First-principles data

MoO₂F₂ in Cmcm
functional: r2SCAN and r2SCAN+rVV10
high-frequency relative permittivity: 3.55
lattice contribution to the static dielectric constant: 2.75
optical index n: 1.88
birefringence Δn: 0.350
R (below Eg): 0.094
αe: 6.93 Å³ per formula unit